[r2SCAN+rVV10] C5H5Br2N3 (space group Pbcn): electron density of states mass = 4.8 m_e, effective density of conduction states at 300 K = 2.7e+20 per cm³, distance to the next conduction band = 0.00 eV, hole mass = 2.9 m_e, hole density of states mass = 6.1 m_e, effective density of valence states at 300 K = 3.7e+20 per cm³
[r2SCAN+rVV10] C8H8Cl4N4Pt (space group Cmce): electron density of states mass = 11 m_e, effective density of conduction states at 300 K = 9.2e+20 per cm³, distance to the next conduction band = 0.00 eV, hole mass = 4.9 m_e, hole density of states mass = 11 m_e, effective density of valence states at 300 K = 8.6e+20 per cm³
[r2SCAN+rVV10] Rb2CaEuP2 (space group P-4m2): electron density of states mass = 0.47 m_e, effective density of conduction states at 300 K = 8.2e+18 per cm³, distance to the next conduction band of its spin = 0.10 eV, distance to the next valence band of its spin = 0.00 eV
[r2SCAN+rVV10] (H3O)VF6 (space group P-1): electron density of states mass = 32 m_e, effective density of conduction states at 300 K = 4.5e+21 per cm³, distance to the next conduction band = 0.00 eV, hole mass = 11 m_e, hole density of states mass = 14 m_e, effective density of valence states at 300 K = 1.3e+21 per cm³
[DFT-r2SCAN] AgCuF6 (space group P312): electron density of states mass = 2.3 m_e, effective density of conduction states at 300 K = 8.9e+19 per cm³, distance to the next conduction band of its spin = 0.10 eV, distance to the conduction bottom of the other spin = 0.39 eV, hole mass = 1.8 m_e, hole density of states mass = 1.8 m_e
[DFT-r2SCAN] Na3CePu2S6 (space group C2/m): electron density of states mass = 9.7 m_e, effective density of conduction states at 300 K = 7.6e+20 per cm³, distance to the next conduction band of its spin = 0.01 eV, distance to the conduction bottom of the other spin = 0.99 eV, hole density of states mass = 17 m_e, effective density of valence states at 300 K = 1.8e+21 per cm³
[r2SCAN+U] β-BiFeO3 (space group Pnma): electron density of states mass = 2.1 m_e, effective density of conduction states at 300 K = 7.6e+19 per cm³, distance to the next conduction band of its spin = 0.00 eV, hole mass = 1.8 m_e, hole density of states mass = 4.2 m_e, effective density of valence states at 300 K = 2.2e+20 per cm³
[DFT-r2SCAN] Sc4O4S3 (space group Amm2): electron density of states mass = 2.1 m_e, effective density of conduction states at 300 K = 7.4e+19 per cm³, distance to the next conduction band = 0.51 eV, hole mass = 0.71 m_e, hole density of states mass = 0.92 m_e, effective density of valence states at 300 K = 2.2e+19 per cm³
[r2SCAN+rVV10] erniggliite (Tl2SnAs2S6): electron density of states mass = 0.39 m_e, effective density of conduction states at 300 K = 6.1e+18 per cm³, distance to the next conduction band = 1.08 eV, hole mass = 1.5 m_e, hole density of states mass = 5.5 m_e, effective density of valence states at 300 K = 3.3e+20 per cm³
[DFT-r2SCAN] Li4BeH6 (space group Cc): electron density of states mass = 2.5 m_e, effective density of conduction states at 300 K = 1e+20 per cm³, distance to the next conduction band = 0.00 eV, hole mass = 2.1 m_e, hole density of states mass = 4.1 m_e, effective density of valence states at 300 K = 2.1e+20 per cm³
[r2SCAN+rVV10] Yb(H2PO2)3 (space group C2/m): electron density of states mass = 18 m_e, effective density of conduction states at 300 K = 1.9e+21 per cm³, distance to the next conduction band of its spin = 0.13 eV, distance to the conduction bottom of the other spin = 4.18 eV, hole density of states mass = 14 m_e, effective density of valence states at 300 K = 1.3e+21 per cm³
[DFT-r2SCAN] K2CdPdF6 (space group Fm-3m): electron density of states mass = 2.0 m_e, effective density of conduction states at 300 K = 7e+19 per cm³, distance to the next conduction band of its spin = 0.34 eV, hole mass = 1.2 m_e, hole density of states mass = 2.5 m_e, effective density of valence states at 300 K = 9.9e+19 per cm³